Simulation summary

According to r2SCAN + spin-orbit coupling, CaIn2P2 (R-3m) (remark: The undoped crystal's own electrons and holes change the coefficient by 10 μV/K or more up to 10¹⁸ per cm³ at 900 K, and the second set's often at heavier doping and lower temperature too. Those values hang on the gap, and on giving electrons and holes the same relaxation time. r2SCAN usually makes a gap too narrow. HSE06 gives these bands a gap of 1.12 eV) has a undoped carriers of each sign (600 K) of 8.2e+15 per cm³ and a undoped carriers of each sign (900 K) of 2.6e+17 per cm³.
At the HSE06 + spin-orbit coupling level, scandium(III) hydride (Fm-3m) shows a undoped carriers of each sign (300 K) of 1.5e+21 per cm³, a undoped carriers of each sign (600 K) of 1.6e+21 per cm³ and a undoped carriers of each sign (900 K) of 1.6e+21 per cm³.